{"formula": "Mo2Ir3Co3", "sg": "Amm2, no. 38", "xc": "PBEsol+DMFT", "Sommerfeld coefficient γ [mJ/(mol K²)]": 29.032}
{"formula": "TiNiP", "sg": "Pnma", "case": "(001) surface, 3.4 Å film", "xc": "PBEsol+DMFT", "Sommerfeld coefficient γ [mJ/(mol K²)]": 15.948}
{"formula": "Rh2ZnGe", "sg": "P4/mmm", "xc": "PBEsol+DMFT", "Sommerfeld coefficient γ [mJ/(mol K²)]": 3.820}
{"formula": "CrIr", "sg": "P4/mmm, no. 123", "xc": "PBEsol+DMFT", "Sommerfeld coefficient γ [mJ/(mol K²)]": 6.074}
{"formula": "VZrCN", "sg": "I4_1md, no. 109", "xc": "PBEsol+DMFT", "Sommerfeld coefficient γ [mJ/(mol K²)]": 8.232}
{"formula": "MoFe2GaN", "sg": "P4/mmm", "xc": "PBEsol+DMFT", "Sommerfeld coefficient γ [mJ/(mol K²)]": 82.00}
{"formula": "Pb2TiBiSe6", "sg": "R-3, no. 148", "xc": "PBEsol+DMFT", "Sommerfeld coefficient γ [mJ/(mol K²)]": 11.18}
{"formula": "FeCu2Al4", "sg": "R-3m", "case": "(0001) surface, 6.6 Å film", "xc": "PBEsol+DMFT", "Sommerfeld coefficient γ [mJ/(mol K²)]": 8.813}
{"formula": "HfIrCoAl", "sg": "F-43m, no. 216", "xc": "PBEsol+DMFT", "Sommerfeld coefficient γ [mJ/(mol K²)]": 18.744}
{"formula": "TiCu4", "sg": "Pnma", "case": "(001) surface, 6.4 Å film", "xc": "PBEsol+DMFT", "Sommerfeld coefficient γ [mJ/(mol K²)]": 5.635}
{"formula": "Ru5Al2In", "sg": "Cmmm, no. 65", "case": "using the Ni5Al2In cell parameters", "xc": "PBEsol+DMFT", "Sommerfeld coefficient γ [mJ/(mol K²)]": 23.672}
{"formula": "IrRhZn4Si2 (11-20) surface", "sg": "P-6m2, no. 187", "case": "4.0 Å slab", "xc": "PBEsol+DMFT", "Sommerfeld coefficient γ [mJ/(mol K²)]": 13.448}
{"formula": "Fe2Sb3", "sg": "R-3c, no. 167", "xc": "PBEsol+DMFT", "Sommerfeld coefficient γ [mJ/(mol K²)]": 17.600}
{"formula": "1T-vanadium diselenide (VSe2)", "case": "under 0.5 GPa", "xc": "PBEsol+DMFT", "Sommerfeld coefficient γ [mJ/(mol K²)]": 11.895}
{"formula": "Nb2RuAl3", "sg": "P63/mmc", "xc": "PBEsol+DMFT", "Sommerfeld coefficient γ [mJ/(mol K²)]": 11.478}
{"formula": "ScTiB4", "sg": "P6/mmm", "case": "1 + 1 superlattice", "xc": "PBEsol+DMFT", "Sommerfeld coefficient γ [mJ/(mol K²)]": 3.708}
{"formula": "Zr2V2PtSe10", "sg": "P3m1, no. 156", "xc": "PBEsol+DMFT", "Sommerfeld coefficient γ [mJ/(mol K²)]": 77.61}
{"formula": "Ti2Co6B", "sg": "Fm-3m, no. 225", "xc": "PBEsol+DMFT", "Sommerfeld coefficient γ [mJ/(mol K²)]": 30.141}
{"formula": "Ni3PtN", "sg": "Pm-3m, no. 221", "xc": "PBEsol+DMFT", "Sommerfeld coefficient γ [mJ/(mol K²)]": 18.035}
{"formula": "YRu2Zn2C", "sg": "P4/mmm, no. 123", "xc": "PBEsol+DMFT", "Sommerfeld coefficient γ [mJ/(mol K²)]": 5.976}
{"formula": "Hf4Ru5Zn", "sg": "P4/mmm, no. 123", "case": "under 15 GPa", "xc": "PBEsol+DMFT", "Sommerfeld coefficient γ [mJ/(mol K²)]": 8.99}
{"formula": "MgNbCo2", "sg": "Fm-3m, no. 225", "xc": "PBEsol+DMFT", "Sommerfeld coefficient γ [mJ/(mol K²)]": 20.408}
{"formula": "Y2RhPd (110) surface", "sg": "Fm-3m, no. 225", "case": "4.8 Å slab", "xc": "PBEsol+DMFT", "Sommerfeld coefficient γ [mJ/(mol K²)]": 5.848}
{"formula": "Nb5AlC2", "sg": "P-6m2, no. 187", "xc": "PBEsol+DMFT", "Sommerfeld coefficient γ [mJ/(mol K²)]": 12.160}